First-principles data

Sc2PtAuGa4 [Amm2] / r2SCAN meta-GGA / bulk modulus 123 GPa
La4Pb3 [I-43d] / r2SCAN meta-GGA (remark: without LO-TO splitting) / highest zone-center phonon frequency 116 cm⁻¹
La5IrIn2 [Pbam] / r2SCAN meta-GGA / wavelength (dip in reflectance) 400 nm / reflectance (dip in reflectance) 39 %
Ti2MnCoRh2Ga2 [P-4m2] / r2SCAN + spin-orbit coupling / orbital moments (spins along c, Ti) 0.000 μB / orbital moments (spins along c, Co) 0.042 μB / orbital moments (spins along a, Ti) -0.003 μB / orbital moments (spins along a, Co) 0.044 μB
Sc4NiBi2 [I4/mcm] / r2SCAN meta-GGA / plasma frequency 0.46 eV / rms Fermi velocity 1.45 ×10⁵ m/s / resistivity times mean free path 446 ×10⁻¹⁶ Ω m² / lowest plasma frequency 0.42 eV / highest plasma frequency 0.52 eV / resistivity times mean free path along best axis 265 ×10⁻¹⁶ Ω m²
MoTe2O7 [P21/c] / r2SCAN meta-GGA / elastic constant (C11) 47.7 GPa / elastic constant (C12) 12.8 GPa / elastic constant (C13) 20.7 GPa / elastic constant (C22) 37.3 GPa / elastic constant (C23) 27.2 GPa / elastic constant (C33) 79.7 GPa
TiPd7 [I4/mmm] / r2SCAN meta-GGA (remark: metallic, and in good metals electrons carry most of the heat) / bulk over shear modulus 2.80 / longitudinal sound speed 4.99 km/s / transverse sound speed 2.46 km/s / mean sound speed 2.76 km/s / Debye temperature 334 K / minimum lattice thermal conductivity 0.91 W/(m K)
WFe2Pt [P4/mmm] / r2SCAN meta-GGA / volume 13.4 Å³ per atom
zircon-type CeVO4 / r2SCAN meta-GGA / spin moment of Ce 0.86 μB
SrGeOS2 [P212121] / r2SCAN meta-GGA / bulk over shear modulus 1.51 / longitudinal sound speed 4.09 km/s / transverse sound speed 2.42 km/s / mean sound speed 2.68 km/s / Debye temperature 280 K / minimum lattice thermal conductivity 0.61 W/(m K)
Er2Ni2Sn [P4/mbm] / r2SCAN meta-GGA / volume 19.0 Å³ per atom
KTl2Sn2Br7 [Imm2], 119Sn Mössbauer spectrum / r2SCAN+rVV10 / isomer shift against CaSnO3 or SnO2 (Sn) 3.77 mm/s / quadrupole splitting (Sn) 0.73 mm/s / field gradient Vzz (Sn) -8.26 ×10²¹ V/m² / field gradient's asymmetry (Sn) 0.63
SiTe [Cm], holes / r2SCAN + spin-orbit coupling (remark: The undoped crystal's own electrons and holes change the coefficient by 10 μV/K or more up to 10¹⁸ per cm³ at 600 K and up to 10¹⁹ at 900 K, and the second set's often at heavier doping and lower temperature too. Those values, of which some even have their sign reversed, hang on the gap, and on giving electrons and holes the same relaxation time. r2SCAN usually makes a gap too narrow. HSE06 gives these bands a gap of 0.92 eV) / highest power factor over relaxation time (300 K) 14 ×10¹⁰ W/(m K² s) / highest power factor over relaxation time (600 K) 30 ×10¹⁰ W/(m K² s) / highest power factor over relaxation time (900 K) 49 ×10¹⁰ W/(m K² s)
NaFe2(SO3)2(OH)·H2O [P-1] / r2SCAN+U+rVV10 / field gradient Vzz (Na) -1.20 ×10²¹ V/m² / field gradient's asymmetry (Na) 0.35 / quadrupole coupling size (Na) 3.02 MHz / highest NQR line (Na) 1.54 MHz
Sr2AuGa3Al4 [P-4m2] / r2SCAN meta-GGA / absorption of a small sphere in water (400 to 700 nm) 11 μm²/μm³ / absorption of a small sphere in water (700 to 1350 nm) 5.8 μm²/μm³
LiNbO3-type LiTaO3 / r2SCAN meta-GGA / spontaneous polarisation 61.4 μC/cm² / switching barrier upper bound 16.7 meV/atom / polar well depth upper bound 16.7 meV/atom / ideal switching field upper bound 6.4 MV/cm / non-polar reference's energy above the crystal 16.7 meV/atom [experiment: spontaneous polarisation 50 μC/cm² (lithium niobate type, maximum value)]
WRh3 on top of 4H-SiC(0001) / r2SCAN meta-GGA / interface energy 0.46 J/m²
Rb2K2OsO4 [C2/m] / r2SCAN shifted to the HSE06 gap / refractive index at long wavelengths 1.86 / electronic permittivity 3.46 / refractive index at 589 nm 1.94 / birefringence at long wavelengths 0.184 / birefringence at 589 nm 0.221 / onset of direct absorption at 1 per μm 2.23 eV
Zr2Pd2InBi [I-42d] / r2SCAN meta-GGA / hole mass (in the ab plane) 0.89 m_e / hole mass (along c) 0.96 m_e
Ra2NiN2 [I4/mmm] / HSE06 hybrid DFT / theoretical band gap 1.90 eV
vysotskite (PdS) / DFT (PBEsol) / formation energy -0.44 eV per atom [experiment: formation enthalpy -75 kJ/mol]
Ta3C2 [P-3m1] / r2SCAN meta-GGA / electrons per atom (filled shells, Ta 5d) 3.8 / band centre from the Fermi level (filled shells, Ta 5d) -3.58 eV / electrons per atom (filled shells, C 2p) 3.3 / band centre from the Fermi level (filled shells, C 2p) -5.05 eV
BiPS4 [P21/c] / r2SCAN shifted to the HSE06 gap + spin-orbit coupling / theoretical onset above band gap 0.07 eV / onset of direct absorption at 10 per μm 2.59 eV / direct absorption at 589 nm 0.00 per μm / efficiency of an ideal solar cell 0.5 μm thick by direct absorption 13.3 %
Ti3Si4C7 [R3m], (10-10) plane strained biaxially by +2%, remaining dimensions unchanged / BEEF-vdW / theoretical smallest direct gap 1.245 eV